Simulation summary

Sc2Ni2In [Immm], (112) surface by RPBE (remark: on (112), next to Ni and Sc) -> dissociation barrier of adsorbed N$_{2}$ (RPBE) 0.68 eV, RPBE energy barrier for dissociative chemisorption of N$_{2}$(g) 0.39 eV, final-state energy E$_{FS}$ for N$_{2}$ dissociation (adjacent fragments, RPBE) -1.71 eV, RPBE transition-state energy for N$_{2}$ dissociation 0.39 eV